crystal	theory	offset of the lowest direct gap above the band gap computed with DD-r²SCANH [eV]
pretulite (scandium phosphate)	DD-r²SCANH	0.29